{"compound": "tetragonal MoAg", "space_group": "P4/nmm", "method": "DFT (PBEsol)", "cell volume (4 atoms) [Å³]": 64.81}
{"compound": "monoclinic Si2GeO6", "space_group": "C2", "method": "SevenNet-0 (machine-learned potential)", "cell volume [Å³]": 246.6, "number of atoms in the cell": 18}
{"compound": "cubic MgMo", "space_group": "Pm-3m", "method": "DFT (PBEsol)", "cell volume (Z = 1) [Å³]": 33.02, "volume per atom [Å³]": 16.51}
{"compound": "fluorite-type platinum dialuminide", "space_group": "Fm-3m", "method": "HSE06 hybrid DFT", "cell volume [Å³]": 205.7, "number of atoms in the cell": 12, "volume per atom [Å³]": 17.15}
{"compound": "monoclinic TiZrHf2N4", "space_group": "Cm", "method": "DFT-LDA", "cell volume [Å³]": 172.8, "number of atoms in the cell": 16}
{"compound": "monoclinic Ni8Co2Mn", "space_group": "C2/m", "method": "DFT (PBEsol)", "cell volume (22 atoms) [Å³]": 232.0, "volume per atom [Å³]": 10.54}
{"compound": "Li2MgGa", "space_group": "Fm-3m", "method": "r2SCAN meta-GGA", "cell volume [Å³]": 261.9, "number of formula units Z": 4}
{"compound": "tetragonal Bi2Ti", "space_group": "I4/mcm", "method": "r2SCAN meta-GGA", "cell volume [Å³]": 293.2, "number of atoms in the cell": 12}
{"compound": "monoclinic Mn2CoBiO6", "space_group": "P21/c", "method": "r²SCAN+U+rVV10", "cell volume (Z = 8) [Å³]": 895.2, "volume per atom [Å³]": 11.19}
{"compound": "rhombohedral Zn7MgO8", "space_group": "R3m", "method": "DFT (PBE)", "cell volume (hexagonal axes) [Å³]": 593.6, "number of formula units Z": 3}
{"compound": "CaZrN2", "space_group": "I41/amd", "method": "r2SCAN meta-GGA", "cell volume [Å³]": 210.6, "number of formula units Z": 4}
{"compound": "orthorhombic GeSeTe", "space_group": "Immm", "method": "r²SCAN+D3(BJ)", "cell volume [Å³]": 361.1, "number of formula units Z": 4}
{"compound": "Heusler Rh2CuSn", "space_group": "Fm-3m", "method": "HSE06 hybrid DFT", "cell volume [Å³]": 232.0, "number of formula units Z": 4}
{"compound": "tetragonal W3Nb2Ta", "space_group": "P4/mmm", "method": "TPSS", "cell volume (6 atoms) [Å³]": 100.8}
{"compound": "tetragonal RuHfSn2O6", "space_group": "P4/mmm", "method": "SevenNet-l3i5 (machine-learned potential)", "cell volume [Å³]": 133.5, "number of atoms in the cell": 10, "volume per atom [Å³]": 13.35}
{"compound": "orthorhombic CdMgBa2Te4", "space_group": "Pmc21", "method": "r2SCAN meta-GGA", "cell volume [Å³]": 598.9, "number of formula units Z": 2}
{"compound": "tetragonal CuMoSi2", "space_group": "P4/nmm", "method": "r2SCAN meta-GGA", "cell volume (8 atoms) [Å³]": 106.8, "volume per atom [Å³]": 13.35}
{"compound": "orthorhombic Hg3BeS2Se2", "space_group": "Fmm2", "method": "B3PW91", "cell volume [Å³]": 777.9, "number of atoms in the cell": 32, "volume per atom [Å³]": 24.31}
{"compound": "Li2ZrF6", "space_group": "P-31m", "method": "r²SCAN+rVV10", "cell volume (Z = 1) [Å³]": 96.87}
{"compound": "tetragonal TiZrMg2O6", "space_group": "P4mm", "method": "SevenNet-0 (machine-learned potential)", "cell volume (10 atoms) [Å³]": 139.7, "volume per atom [Å³]": 13.97}
{"compound": "PdCoSe2", "space_group": "R-3m", "method": "DFT (PBE)", "cell volume (hexagonal axes, 12 atoms) [Å³]": 223.1, "volume per atom [Å³]": 18.60}
{"compound": "BaSrSeSO8", "space_group": "P3m1", "method": "DFT (PBEsol)", "cell volume (12 atoms) [Å³]": 210.9}
{"compound": "Ba3MgO", "space_group": "Pm-3m", "method": "DFT (PBEsol)", "cell volume [Å³]": 166.0, "number of atoms in the cell": 5}
{"compound": "C49 TiSi2", "space_group": "Cmcm", "method": "PET-OMat-S (machine-learned potential)", "cell volume (Z = 4) [Å³]": 172.6}